Computed values

compound & symmetry & system & functional & remark & result \\
\hline
monoclinic TmMoO4F & C2/m & H at an interstitial site (H_i) & r²SCAN with HSE06 band edges & 4f levels left out & transition level above valence band (+1/0) 3.91 eV; transition level below conduction band (+1/0) 1.31 eV; transition level above valence band (0/-1) 4.73 eV; transition level below conduction band (0/-1) 0.48 eV \\
TiNb4 & C2/m & - & HSE06 & - & calculated band gap 0.0 eV \\
trigonal Ba2CaSe3 & P-3m1 & - & GLLB-SC & - & mean electron effective mass 0.43 m_e \\
tetragonal Sr2CuInO3S & P4/nmm & - & r2SCAN & - & electrons per atom (filled shells, Cu 3d) 9.8; band centre from the valence band top (filled shells, Cu 3d) -1.88 eV; electrons per atom (filled shells, In 5s) 0.5; band centre from the valence band top (filled shells, In 5s) -6.54 eV; electrons per atom (filled shells, In 5p) 0.8; band centre from the valence band top (filled shells, In 5p) -4.40 eV \\
orthorhombic Cl & Cmce & - & rev-vdW-DF2 & - & formation energy -0.2 eV/atom \\
monoclinic KNdSiS4 & P21 & - & r²SCAN+rVV10 shifted to the HSE06 gap & - & refractive index at 589 nm (nearly perpendicular to the ab plane) 2.21; refractive index at 589 nm (along b) 2.24; refractive index at 589 nm (at 7° from a) 2.30 \\
monoclinic Sr2Ga2SiO7 & P21 & absolute temperature 600 K & r2SCAN & - & cubic forces at classical thermal displacements percent of harmonic 22; four phonon percent of heat carrying phonons scattering 21; tunnelling percent of conductivity 37 \\
monoclinic ordered Ba1.5Sr0.5Cu & C2/m & - & r²SCAN+rVV10 & - & nearest neighbours (Cu–Cu) 2.46 Å; nearest neighbours (Sr–Cu) 3.13 Å; nearest neighbours (Ba–Cu) 3.17 Å \\